Calculated properties

* CoMgFrF6 (Imma): r2SCAN+U Neel temperature 30 K, mean field temperature 101 K, Curie Weiss temperature -100 K, magnon bandwidth 13 meV, fastest magnon speed 7.1 km/s, slowest magnon speed 1.6 km/s
* AuSb2S2 (P2_1/m), hole carriers: HSE06 + spin-orbit coupling Seebeck coefficient at 900 K (doping 1e+18 per cm³) 5 μV/K, Seebeck coefficient at 900 K (doping 1e+19 per cm³) 5 μV/K, Seebeck coefficient at 900 K (doping 1e+20 per cm³) 5 μV/K, Seebeck coefficient at 900 K (doping 1e+21 per cm³) 8 μV/K
* Ta2SiGe3 (P3m1): optPBE-vdW density of states within about 0.2 eV of the Fermi level 0.801 states/eV per atom
* AlLiK2P2 (Ibam), T/K = 300: r²SCAN lattice thermal conductivity (a) 4.3 W/(m K), lattice thermal conductivity (b) 2.0 W/(m K), lattice thermal conductivity (c) 5.8 W/(m K)
* RuNb15 (Pm-3m): r²SCAN resistivity at 300 K 22 μΩ cm
* Pt5CdAs (P4/mmm): HSE (remark: without LO-TO splitting) top optical phonon 234 cm⁻¹
* AuV2 (C2/m), (100) plane strained biaxially by +1%: HISS density of states within about 0.2 eV of the Fermi level 0.500 states/eV per atom, energy relative to the unstrained cell 2.348 meV/atom, mean in-plane stress, positive in tension 2.722 GPa
* CaAu4Zn2Al (R-3m): r²SCAN mean Bader basin volume (Ca) 13.7 Å³, mean Bader basin volume (Au) 24.9 Å³, mean Bader basin volume (Zn) 14.1 Å³, mean Bader basin volume (Al) 6.2 Å³
* Cu4Pd5 (I4/mmm): r²SCAN electron phonon coupling lambda 0.14, three lowest branches share of lambda 28 %, superconducting temperature 0.00 K, superconducting temperature anisotropic 0.00 K, Sommerfeld coefficient with phonon enhancement 15 mJ/(K² mol of formula units), states of both spins at Fermi level 0.62 per eV per atom
* Ag5Te6 (C2/m): r2SCAN+rVV10 absorption of a small sphere in water (400 to 700 nm) 50 μm²/μm³, absorption of a small sphere in water (700 to 1350 nm) 2.2 μm²/μm³
* L12 Ni3Ge (Pm-3m): r²SCAN plasma energy 1.9 eV, root mean square Fermi speed 0.16 ×10⁶ m/s, coupling weighted logarithmic mean phonon energy 16 meV, coupling weighted root mean square phonon energy 20 meV, lambda times mean square phonon energy 47 meV², phonon energy below which half of lambda lies 19 meV
* Ti2Mg2CaO7 (Cmc2_1), T/K = 600: r²SCAN lattice thermal conductivity within one 100 nm grain (a) 2.3 W/(m K), lattice thermal conductivity within one 100 nm grain (b) 2.8 W/(m K), lattice thermal conductivity within one 100 nm grain (c) 2.5 W/(m K)